Simulation summary

Formula & Symmetry & Theory & Result \\
\hline
ScMgRhPd & F$\bar{4}$3m & DFT-r2SCAN & absorptive part of the interband relative permittivity at 3 eV 7.5; absorptive part of the interband relative permittivity at 5 eV 11 \\
AlNb$_2$MoW$_2$ & C2/m & PET-MAD-S 1.6 (machine-learned potential) & shear sound speed (polycrystalline) 2.490 km/s; Debye characteristic temperature from elastic data 327.9 K \\